## Br4 Mn1 Rb1 Tl1 (space group P2_1/m)
r2SCAN+U+rVV10 results
b-axis hole mass mh,b: 6.0 m_e
hole effective mass at 13° from the c axis: 14 m_e
hole effective mass at 13 degrees from the direction perpendicular to the bc plane: 20 m_e

## As3 Cu1 O8 (space group C2/m)
r2SCAN + spin-orbit coupling results
remark: The undoped crystal's own electrons and holes change the coefficient by 10 μV/K or more up to 10²⁰ per cm³ at 300 K, up to 10²¹ at 600 K and up to 10²¹ at 900 K, and the second set's often at heavier doping and lower temperature too. Those values, of which some even have their sign reversed, hang on the gap, and on giving electrons and holes the same relaxation time. r2SCAN usually makes a gap too narrow. HSE06 gives these bands a gap of 0.96 eV; The holes are so heavy that they may hop rather than move in bands, which the calculation assumes
number density of carriers of each sign without doping at 300 K: 1.8e+19 per cm³
number density of carriers of each sign without doping at 600 K: 1.2e+20 per cm³
number density of carriers of each sign without doping at 900 K: 2.6e+20 per cm³

## Al1 Pt2 Si1 Zn4 (space group P-6m2), (11-20) surface, d_slab = 6.3 Å
PET-OMAD-S (machine-learned potential) results
surface energy: 1.33 J m-2

## γ-GaSe (space group R3m)
r2SCAN+rVV10 results
energy spacing of the two uppermost valence bands: 1.21 eV

## C12F8N4S2 (space group C2/m)
HSE06+D3(BJ) results
theoretical lowest direct bandgap: 1.475 eV

## CdSnSb2 (space group I-42d)
r²SCAN results
bulk modulus B0: 43 GPa

## BiSnF5 (space group Cm)
r²SCAN results
G: 13.7 GPa
tensile modulus: 34.9 GPa
Poisson ratio (ν): 0.27
density: 6.45 g/cc
bulk modulus of elasticity: 22.8 GPa
AU: 4.9

## Bi2 O6 Se1 (space group Ccce), point defect Vac_Bi
r2SCAN with HSE06 band edges results
remark: further charges may be stable
(2+/1+) double donor level below the conduction band: 2.78 eV
(1+/3-) transition level above the valence band: 1.14 eV
(1+/3-) transition level below the conduction band: 2.39 eV

## Ag4 Ga5 In2 (space group Immm)
r²SCAN results
width of the hyperbolic frequency range: 0.00 eV
mean ε2 over 800–2500 nm (interband only, no Drude term): 96

## TaSi2 on a GaAs(110) substrate
r2SCAN with HSE06 band edges results
remark: this method failed a lab check: a barrier's change between two contacts on one III–V crystal; this method failed a lab check: a barrier's change between two nitrides or other such compounds on Si or Ge
n-type barrier height: 0.73 eV
p-type barrier height: 0.50 eV
experiment: TaSi2 on GaAs: Schottky barrier for electrons = 0.78 eV (crystallized silicide, annealed 800 C 20 min)

## Ba1 Mg1 O7 Si2 Sr1 (space group P2_1)
r²SCAN results
largest component of the Pockels tensor: 0.64 pm/V
largest EO figure of merit n³r: 2.95 pm/V
maximum electro-optic figure of merit n³r/ε (ε along the field): 0.36 pm/V

## Cu1 Nb1 Sb3 Ta1 (space group I2_12_12_1)
mBEEF results
density of states N(E) averaged over approximately EF ± 0.4 eV: 0.526 states/eV per atom
alloy formation enthalpy from the P-4m2 parent compounds CuNb2Sb3 and CuTa2Sb3: -1.223 meV/atom

## Ir1 Rb1 S2 (space group R-3m)
HSE06 results
mean atomic volume: 20.9 Å^3/atom

## Ga1 N3 Ra3 (space group P6_3/m)
r2SCAN+rVV10 results
mean atomic volume: 24.5 Å^3/atom

## cubic lanthanum sesquioxide (space group Ia-3), (110) surface, outermost layer LaO2, subsurface O and, on the other side, outermost layer La4O6, subsurface LaO2
r²SCAN results
γ_avg: 0.92 J m-2
filled surface-state position with respect to the VB maximum: 0.28 eV
empty surface state depth below EC: 0.40 eV
average tensile surface stress (τ11 + τ22)/2: 0.2 N/m

## Al1 In4 N5 (space group Cm), neutral point defect Vac_N (site 1 of 5), 30 atoms/cell
r²SCAN results
remark: doubtful: the result may have an error that comes from the set-up or the analysis
mean outward relaxation of the nearest neighbours around the defect: 0.277 Å

## K2 Li1 P2 Ti1 (space group Ibam)
r²SCAN results
main component Vzz of the EFG tensor at K: -0.41 ×10²¹ V/m²
ηQ(K): 0.25
magnitude of e²qQ/h at the K site: 0.591 MHz
highest nuclear quadrupole resonance frequency of potassium: 0.299 MHz
main component Vzz of the EFG tensor at Li: 0.124 ×10²¹ V/m²
ηQ(Li): 0.90

## Nb2 O9 Sr4 (space group P6_3/m), (10-10) surface, outermost layer 2 Sr (out of Sr2Nb2), subsurface 2 O, O, O, 2 Nb (out of Sr2Nb2) and 2 O
r²SCAN results
filled surface-state position with respect to the VB maximum: 0.44 eV
empty surface state depth below EC: 0.95 eV
direction-averaged surface stress (tensile positive): 0.7 N/m

## K3 Np1 Sc2 Te6 (space group C2/m)
r2SCAN+rVV10 results
me*[010]: 0.65 m_e
effective electron mass at 8° to the a direction: 0.67 m_e
electron effective mass along a direction 8° from the reciprocal axis c*: 1.2 m_e

## Mn1 O5 Se1 (space group C2/c)
r2SCAN+U shifted to the HSE06 gap results
theoretical blueshift of the absorption onset from the bandgap: 0.06 eV
α_direct at λ = 589 nm: 7.5 per μm
ideal solar cell efficiency η (thickness L = 0.5 μm, direct absorption): 22.6 %

## Ca4DyO(BO3)3 (space group Cm), at 300 K
r²SCAN results
κ-weighted median phonon speed: 2.5 km/s

## Ac1 Cd5 (space group P6/mmm)
r²SCAN results
mean atoms-in-molecules (AIM) basin volume for Ac: 29.8 Å^3
mean atoms-in-molecules (AIM) basin volume for Cd: 24.2 Å^3

## PbTi2SnO6 (space group Amm2), +3.6% biaxial strain in the (001) plane
PBEsol results
strain-induced change in total energy: 12.71 meV/atom
average in-plane stress (tensile positive): 4.818 GPa

## F9 Ga2 In3 (space group R-3c)
r2SCAN shifted to the HSE06 gap results
no(589 nm): 1.86
index of refraction along c at a wavelength of 589 nm: 1.83